* Ho-Ag-Sn compound HoAgSn (space group #186): HSE06 undoped conductivity over relaxation time (300 K) 88 ×10¹⁸ per Ω m s, undoped conductivity over relaxation time (600 K) 88 ×10¹⁸ per Ω m s, undoped conductivity over relaxation time (900 K) 89 ×10¹⁸ per Ω m s
* cobalt phosphoselenide (space group #14): r2SCAN+SOC (remark: The undoped crystal's own electrons and holes change the coefficient by 10 μV/K or more up to 10¹⁹ per cm³ at 600 K and up to 10²⁰ at 900 K, and the second set's often at heavier doping and lower temperature too. Those values hang on the gap, and on giving electrons and holes the same relaxation time. r2SCAN usually makes a gap too narrow. HSE06 gives these bands a gap of 0.92 eV) undoped conductivity over relaxation time (300 K) 0.012 ×10¹⁸ per Ω m s, undoped conductivity over relaxation time (600 K) 0.51 ×10¹⁸ per Ω m s, undoped conductivity over relaxation time (900 K) 2.3 ×10¹⁸ per Ω m s
* CuPtPS$_{2}$ (space group #36): HSE06+SOC undoped conductivity over relaxation time (600 K) 0.0054 ×10¹⁸ per Ω m s, undoped conductivity over relaxation time (900 K) 0.11 ×10¹⁸ per Ω m s
* lanthanum gold antimonide (LaAuSb$_{2}$) (space group #129): HSE06+SOC undoped conductivity over relaxation time (a, 300 K) 570 ×10¹⁸ per Ω m s, undoped conductivity over relaxation time (a, 600 K) 560 ×10¹⁸ per Ω m s, undoped conductivity over relaxation time (a, 900 K) 550 ×10¹⁸ per Ω m s, undoped conductivity over relaxation time (c, 300 K) 43 ×10¹⁸ per Ω m s, undoped conductivity over relaxation time (c, 600 K) 46 ×10¹⁸ per Ω m s, undoped conductivity over relaxation time (c, 900 K) 49 ×10¹⁸ per Ω m s
* thallium cadmium tin telluride (Tl$_{2}$CdSnTe$_{4}$) (space group #121): r2SCAN+SOC (remark: The undoped crystal's own electrons and holes change the coefficient by 10 μV/K or more up to 10¹⁸ per cm³ at 600 K and up to 10¹⁹ at 900 K, and the second set's often at heavier doping and lower temperature too. Those values, of which some even have their sign reversed, hang on the gap, and on giving electrons and holes the same relaxation time. r2SCAN usually makes a gap too narrow. HSE06 gives these bands a gap of 0.68 eV) undoped conductivity over relaxation time (a, 300 K) 0.00018 ×10¹⁸ per Ω m s, undoped conductivity over relaxation time (a, 600 K) 0.054 ×10¹⁸ per Ω m s, undoped conductivity over relaxation time (a, 900 K) 0.46 ×10¹⁸ per Ω m s, undoped conductivity over relaxation time (c, 300 K) 0.00015 ×10¹⁸ per Ω m s, undoped conductivity over relaxation time (c, 600 K) 0.043 ×10¹⁸ per Ω m s, undoped conductivity over relaxation time (c, 900 K) 0.36 ×10¹⁸ per Ω m s
* sodium monouranate (space group #55): r2SCAN+SOC undoped conductivity over relaxation time (a, 900 K) 3.3e-05 ×10¹⁸ per Ω m s, undoped conductivity over relaxation time (b, 900 K) 5.9e-05 ×10¹⁸ per Ω m s, undoped conductivity over relaxation time (c, 900 K) 0.00020 ×10¹⁸ per Ω m s
* zinc molybdenum nitride (ZnMoN$_{2}$) (space group #186): HSE06+SOC undoped conductivity over relaxation time (300 K) 7.1e-05 ×10¹⁸ per Ω m s, undoped conductivity over relaxation time (600 K) 0.036 ×10¹⁸ per Ω m s, undoped conductivity over relaxation time (900 K) 0.38 ×10¹⁸ per Ω m s
* titanium rhenium boride (Ti$_{2}$ReB$_{2}$) (space group #127): r2SCAN+SOC (remark: The undoped crystal's own electrons and holes change the coefficient by 10 μV/K or more up to 10²¹ per cm³ at 300 K, up to 10²¹ at 600 K and up to 10²¹ at 900 K, and the second set's often at heavier doping and lower temperature too. Those values hang on the overlap, and on giving electrons and holes the same relaxation time. r2SCAN can close a real gap. HSE06 gives these bands no gap) undoped conductivity over relaxation time (a, 300 K) 180 ×10¹⁸ per Ω m s, undoped conductivity over relaxation time (a, 600 K) 190 ×10¹⁸ per Ω m s, undoped conductivity over relaxation time (a, 900 K) 190 ×10¹⁸ per Ω m s, undoped conductivity over relaxation time (c, 300 K) 520 ×10¹⁸ per Ω m s, undoped conductivity over relaxation time (c, 600 K) 530 ×10¹⁸ per Ω m s, undoped conductivity over relaxation time (c, 900 K) 540 ×10¹⁸ per Ω m s
* wurtzite CdSe (space group P63mc): r2SCAN+SOC (remark: The undoped crystal's own electrons and holes change the coefficient by 10 μV/K or more up to 10¹⁸ per cm³ at 900 K, and the second set's often at heavier doping and lower temperature too. Those values hang on the gap, and on giving electrons and holes the same relaxation time. r2SCAN usually makes a gap too narrow. HSE06 gives these bands a gap of 1.45 eV) undoped conductivity over relaxation time (600 K) 0.00018 ×10¹⁸ per Ω m s, undoped conductivity over relaxation time (900 K) 0.0095 ×10¹⁸ per Ω m s
* Hf2ZrNiPd3As4 (space group Pm): HSE06+SOC undoped conductivity over relaxation time (third, 300 K) 14 ×10¹⁸ per Ω m s, undoped conductivity over relaxation time (third, 600 K) 14 ×10¹⁸ per Ω m s, undoped conductivity over relaxation time (third, 900 K) 16 ×10¹⁸ per Ω m s
* barium bismuth nitride (Ba$_{3}$BiN) (space group #194): r2SCAN+SOC (remark: The undoped crystal's own electrons and holes change the coefficient by 10 μV/K or more up to 10¹⁸ per cm³ at 900 K, and the second set's often at heavier doping and lower temperature too. Those values hang on the gap, and on giving electrons and holes the same relaxation time. r2SCAN usually makes a gap too narrow. HSE06 gives these bands a gap of 0.99 eV) undoped conductivity over relaxation time (a, 600 K) 0.0029 ×10¹⁸ per Ω m s, undoped conductivity over relaxation time (a, 900 K) 0.067 ×10¹⁸ per Ω m s, undoped conductivity over relaxation time (c, 600 K) 0.0014 ×10¹⁸ per Ω m s, undoped conductivity over relaxation time (c, 900 K) 0.033 ×10¹⁸ per Ω m s
* bismuth magnesium selenide (Bi$_{2}$MgSe$_{4}$) (space group #166): r2SCAN+SOC (remark: The undoped crystal's own electrons and holes change the coefficient by 10 μV/K or more up to 10¹⁸ per cm³ at 600 K and up to 10¹⁹ at 900 K, and the second set's often at heavier doping and lower temperature too. Those values, of which some even have their sign reversed, hang on the gap, and on giving electrons and holes the same relaxation time. r2SCAN usually makes a gap too narrow. HSE06 gives these bands a gap of 0.51 eV) undoped conductivity over relaxation time (a, 300 K) 0.00055 ×10¹⁸ per Ω m s, undoped conductivity over relaxation time (a, 600 K) 0.065 ×10¹⁸ per Ω m s, undoped conductivity over relaxation time (a, 900 K) 0.41 ×10¹⁸ per Ω m s, undoped conductivity over relaxation time (c, 300 K) 0.00028 ×10¹⁸ per Ω m s, undoped conductivity over relaxation time (c, 600 K) 0.027 ×10¹⁸ per Ω m s, undoped conductivity over relaxation time (c, 900 K) 0.14 ×10¹⁸ per Ω m s
* epsilon-silver vanadium oxide: HSE06+SOC undoped conductivity over relaxation time (best conducting, 900 K) 0.00033 ×10¹⁸ per Ω m s, undoped conductivity over relaxation time (second, 900 K) 4e-05 ×10¹⁸ per Ω m s, undoped conductivity over relaxation time (third, 900 K) 1.8e-05 ×10¹⁸ per Ω m s
* lead sulfide (Pb$_{6}$S$_{5}$) (space group #12): r2SCAN+SOC (remark: The undoped crystal's own electrons and holes change the coefficient by 10 μV/K or more up to 10²⁰ per cm³ at 300 K, up to 10²⁰ at 600 K and up to 10²¹ at 900 K, and the second set's often at heavier doping and lower temperature too. Those values, of which some even have their sign reversed, hang on the overlap, and on giving electrons and holes the same relaxation time. r2SCAN can close a real gap. HSE06 gives these bands no gap) undoped conductivity over relaxation time (third, 300 K) 24 ×10¹⁸ per Ω m s, undoped conductivity over relaxation time (third, 600 K) 31 ×10¹⁸ per Ω m s, undoped conductivity over relaxation time (third, 900 K) 38 ×10¹⁸ per Ω m s
* ordered HgSn$_{0.5}$Si$_{0.5}$P$_{2}$ (space group #82): HSE06+SOC undoped conductivity over relaxation time (a, 900 K) 0.0043 ×10¹⁸ per Ω m s, undoped conductivity over relaxation time (c, 900 K) 0.0042 ×10¹⁸ per Ω m s
* hafnium iridium boride (Hf$_{3}$Ir$_{5}$B$_{2}$) (space group #127): HSE06+SOC undoped conductivity over relaxation time (300 K) 530 ×10¹⁸ per Ω m s, undoped conductivity over relaxation time (600 K) 530 ×10¹⁸ per Ω m s, undoped conductivity over relaxation time (900 K) 520 ×10¹⁸ per Ω m s
* HoPdBi (space group F-43m): HSE06 undoped conductivity over relaxation time (300 K) 0.042 ×10¹⁸ per Ω m s, undoped conductivity over relaxation time (600 K) 0.91 ×10¹⁸ per Ω m s, undoped conductivity over relaxation time (900 K) 3.6 ×10¹⁸ per Ω m s
* yttrium silver telluride (YAg$_{3}$Te$_{3}$) (space group #148): r2SCAN+SOC undoped conductivity over relaxation time (600 K) 5e-05 ×10¹⁸ per Ω m s, undoped conductivity over relaxation time (900 K) 0.0048 ×10¹⁸ per Ω m s
* barium bismuth oxide (Ba$_{2}$Bi$_{2}$O$_{5}$) (space group #123): HSE06+SOC undoped conductivity over relaxation time (300 K) 12 ×10¹⁸ per Ω m s, undoped conductivity over relaxation time (600 K) 15 ×10¹⁸ per Ω m s, undoped conductivity over relaxation time (900 K) 19 ×10¹⁸ per Ω m s
* LaPS (space group #62): r2SCAN+SOC (remark: The undoped crystal's own electrons and holes change the coefficient by 10 μV/K or more up to 10¹⁹ per cm³ at 600 K and up to 10²⁰ at 900 K, and the second set's often at heavier doping and lower temperature too. Those values, of which some even have their sign reversed, hang on the gap, and on giving electrons and holes the same relaxation time. r2SCAN usually makes a gap too narrow. HSE06 gives these bands a gap of 0.73 eV) undoped conductivity over relaxation time (a, 300 K) 0.00027 ×10¹⁸ per Ω m s, undoped conductivity over relaxation time (a, 600 K) 0.075 ×10¹⁸ per Ω m s, undoped conductivity over relaxation time (a, 900 K) 0.61 ×10¹⁸ per Ω m s, undoped conductivity over relaxation time (b, 300 K) 0.00024 ×10¹⁸ per Ω m s, undoped conductivity over relaxation time (b, 600 K) 0.068 ×10¹⁸ per Ω m s, undoped conductivity over relaxation time (b, 900 K) 0.54 ×10¹⁸ per Ω m s
* cobalt tantalum telluride (CoTaTe$_{2}$) (space group #156): HSE06+SOC undoped conductivity over relaxation time (600 K) 0.014 ×10¹⁸ per Ω m s, undoped conductivity over relaxation time (900 K) 0.26 ×10¹⁸ per Ω m s
* zinc tungsten nitride (ZnWN$_{2}$) (space group #194): r2SCAN+SOC (remark: The undoped crystal's own electrons and holes change the coefficient by 10 μV/K or more up to 10¹⁸ per cm³ at 600 K and up to 10¹⁹ at 900 K, and the second set's often at heavier doping and lower temperature too. Those values, of which some even have their sign reversed, hang on the gap, and on giving electrons and holes the same relaxation time. r2SCAN usually makes a gap too narrow. HSE06 gives these bands a gap of 0.95 eV) undoped conductivity over relaxation time (300 K) 0.00022 ×10¹⁸ per Ω m s, undoped conductivity over relaxation time (600 K) 0.067 ×10¹⁸ per Ω m s, undoped conductivity over relaxation time (900 K) 0.57 ×10¹⁸ per Ω m s
* Sr4SnTe5 (space group I4/mmm): r2SCAN+SOC (remark: The undoped crystal's own electrons and holes change the coefficient by 10 μV/K or more up to 10¹⁸ per cm³ at 900 K, and the second set's often at heavier doping and lower temperature too. Those values hang on the gap, and on giving electrons and holes the same relaxation time. r2SCAN usually makes a gap too narrow. HSE06 gives these bands a gap of 1.07 eV) undoped conductivity over relaxation time (a, 600 K) 0.0026 ×10¹⁸ per Ω m s, undoped conductivity over relaxation time (a, 900 K) 0.072 ×10¹⁸ per Ω m s
* PtGa (space group P213): r2SCAN+SOC (remark: The undoped crystal's own electrons and holes change the coefficient by 10 μV/K or more up to 10²¹ per cm³ at 300 K, up to 10²¹ at 600 K and up to 10²¹ at 900 K, and the second set's often at heavier doping and lower temperature too. Those values hang on the overlap, and on giving electrons and holes the same relaxation time. HSE06 gives these bands no gap) undoped conductivity over relaxation time (300 K) 180 ×10¹⁸ per Ω m s, undoped conductivity over relaxation time (600 K) 180 ×10¹⁸ per Ω m s, undoped conductivity over relaxation time (900 K) 180 ×10¹⁸ per Ω m s